Calculated properties

At the MS2 level, TaSi [Fm-3m] shows a cell volume V (Z = 4) of 133.7 Å³.
At the r2SCAN level, K2CeHgF8 [P4/n] shows a conventional cell volume (Z = 2) of 388.1 Å³.